DFT results

Within r²SCAN+rVV10, AuCr2Te4 in Fd-3m is found to have a total spin moment per formula unit of 5.65 μB.
Zr3TaMo4C8 in P63/mmc was studied in r²SCAN, where its net magnetic moment equals 0.00 μB per formula unit.
Co4Fe3Ga in Im-3m was studied in GGA-PBE, where its total magnetic moment equals 14.29 μB/formula unit.
NbCo6Al5 in Cmmm was studied in HISS (remark: other calculations of this phase find no net moment), where its total spin moment equals 7.20 μB/formula unit.
Cl6KOs in R-3 was studied in r²SCAN+rVV10, where its magnetic moment equals 0.00 μB/formula unit.
RhAl8 in I4/mmm was studied in r²SCAN, where its total magnetic moment equals 0.00 μB/formula unit.
Within HSE06, MnO6Pb2Ti in Fm-3m (remark: not the ground state) is found to have a net moment per formula unit of 3.0 μB.
Within WC, Fe2InTi in P4/mmm (remark: doubtful) is found to have a net moment of 1.16 μB/formula unit.
B2S4Sr in Cc was studied in LDA, where its magnetic moment per formula unit equals 0.00 μB.
Within r²SCAN, Ba4N4Zr in P-1 is found to have a net moment per formula unit of 0.00 μB.
Within r²SCANh, NaO6Sr3Ta in R-3c is found to have a total magnetic moment per formula unit of 0.00 μ_B.
Within r²SCAN+rVV10, BaPtTe2 in Cmcm is found to have a magnetic moment per formula unit of 0.00 μB.